Calculated properties

Within r2SCAN meta-GGA, Ba2RhN2 (I4/mmm) is found to have an unscreened intraband plasma energy of 1.34 eV, a lowest bulk plasmon energy of 0.60 eV, a width of the transparent window on the high-energy side of the plasmon of 0.49 eV, an opaque-surface solar absorptance α_sol of 71 % and a ⟨ε2^inter⟩ (800–2500 nm) of 3.2.
Within r2SCAN meta-GGA, hexagonal ScNi6Si6 (P6/mmm) is found to have an unscreened intraband plasma energy of 3.31 eV, a minimum unscreened ħω_p over polarizations of 2.84 eV, a lowest bulk plasmon energy of 20.04 eV, an opaque-surface solar absorptance α_sol of 47 %, a visible light transmittance of a 10 nm film of 27 % and a spectral width of the hyperbolic regime of 0.00 eV.